DFT results

Bi28K4Sn11Sr28 in P23 | r2SCAN+rVV10 | E_f: -0.78 eV atom⁻¹
In2SSe2 in C2/m, S antisite on the Se site, 4i site at (0.1, 0, 0.81), under the growth conditions most favorable for the defect | r2SCAN+rVV10 with HSE06 band edges (remark: The perfect crystal gains by a distortion that a defect or a carrier set off in another calculation, so it is probably unstable at 0 K, and these numbers are for the undistorted form) | formation energy for EF in the middle of the band gap: 0.07 eV
AsAuPd5 in P4/mmm | DFT (r2SCAN) | shortest Pd–As bond length: 2.48 angstrom | shortest Pd–Au bond length: 2.82 angstrom
Ge3SSe4Te in P3m1 | rev-vdW-DF2 | DOS within ~0.2 eV of EF: 0.406 states/eV per atom
Rb3PuO4 in P2/c | hybrid DFT (HSE06) | computed E_gap: 2.79 eV
In4Sr3 in Immm | DFT (r2SCAN) | abs. cross section per particle volume (small sphere in water, 400–700 nm): 26 μm²/μm³ | abs. cross section per particle volume (small sphere in water, 700–1350 nm): 6.0 μm²/μm³
MgPdSn in F-43m | DFT (r2SCAN) | E_f: -0.55 eV atom⁻¹
Cl8Li2NpY in P2/m | r2SCAN+rVV10 | m*h (∥ [101]): 1.9 m0